Calculated properties

| crystal | symmetry | case | method | remark | result |
|---|---|---|---|---|---|
| orthorhombic cobalt nickel silicide (CoNi₃Si₄) | Pmc2₁ | (001) plane strained biaxially by -4.5% | r2SCAN meta-GGA | - | cell parameter along the b axis 5.405 Å; ρ 6.418 g cm⁻³; average nearest-neighbor distance 2.238 Å; shortest Ni nearest-neighbour distance 2.248 Å; relative change in the (001) interplanar spacing 4.490 % |
| orthorhombic intermetallic Cu₂Ir | Cmcm | - | DFT (PBEsol) | doubtful | cell parameter along the b axis 13.53 Å |